DFT results

DFT (r2SCAN) run on γ-CuTi [No. 129] finished: cell volume = 56.64 Å³, number of formula units Z = 2
PET-OMat-S (machine-learned potential) run on K2OsBr6 [C2/m] finished: unit cell volume = 591.9 Å³, number of atoms in the cell = 18
DFT (r2SCAN) run on Ba₅As₂OSe [No. 123] finished: conventional cell volume = 312.1 Å³, number of formula units Z = 1
DFT (r2SCAN) run on AlY [No. 221] finished: unit cell volume (Z = 1) = 46.66 Å³
SevenNet-l3i5 (machine-learned potential) run on Zr₂TiHfO₈ [No. 1] finished: cell volume = 140.3 Å³, number of atoms in the cell = 12
optB86b-vdW run on Pb₃BiP₃O₁₂ [No. 9] finished: cell volume (76 atoms) = 1126 Å³
DFT (LDA) run on Ba4Mg3ZnAl2 [Cm] finished: cell volume (20 atoms) = 612.5 Å³
hybrid DFT (HSE06) run on Nb3W3Ge2Si [P-62m] finished: unit cell volume (9 atoms) = 140.5 Å³
MS-PBEl run on Cu₂LaB₂C [No. 139] finished: cell volume = 150.1 Å³, number of formula units Z = 2
SCAN run on alpha-Sn₂Hg₃K₂S₈ finished: unit cell volume (60 atoms) = 1684 Å³
GAM run on BiAgSr [No. 186] (remark: doubtful: it relaxed to a cell whose proportions differ from the given one's by over 8%) finished: unit-cell volume = 194.5 Å³, number of formula units Z = 2
revPBE run on NiYGe₃ [No. 65] finished: unit cell volume (20 atoms) = 373.0 Å³